Computed values

| formula | symmetry | theory | result |
|---|---|---|---|
| Al₂Rh₃Sc | P-3m1 | DFT (r2SCAN) | energy above the convex hull 6 meV atom⁻¹; atomisation energy per atom 5.75 eV per atom; total DOS at the Fermi energy 0.17 per eV per atom; bare electronic specific heat coefficient γ 2.34 mJ/(mol K²); density 7.92 g/cm³ |
| La4N2Br | R-3m | r2SCAN+rVV10 | energy above the convex hull 26 meV atom⁻¹; atomisation energy per atom 5.43 eV per atom; total DOS at the Fermi energy 0.50 per eV per atom; bare electronic specific heat coefficient γ 8.19 mJ/(mol K²); density 6.44 g/cm³ |
| TaHfGe | P4/nmm | DFT (r2SCAN) | energy above the convex hull 22 meV atom⁻¹; atomisation energy per atom 6.68 eV per atom; total DOS at the Fermi energy 0.35 per eV per atom; bare electronic specific heat coefficient γ 2.49 mJ/(mol K²); density 13.11 g/cm³; formation energy E_f calculated with spin–orbit coupling (SOC) -0.621 eV per atom |
| Au₄PtPd₃ | I4/mmm | DFT (r2SCAN) | energy above the convex hull 43 meV atom⁻¹; atomisation energy per atom 4.01 eV per atom; total DOS at the Fermi energy 0.52 per eV per atom; bare electronic specific heat coefficient γ 9.84 mJ/(mol K²); density 16.69 g/cm³; formation energy E_f calculated with spin–orbit coupling (SOC) -0.064 eV per atom |